Simulation summary

formula & case & method & moment within spheres of topmost atoms (Cr) [μB] \\
\hline
(001)-oriented alpha-Sr$_2$CrO$_4$ surface & top layer O, then Sr & r2SCAN+U & 1.66 \\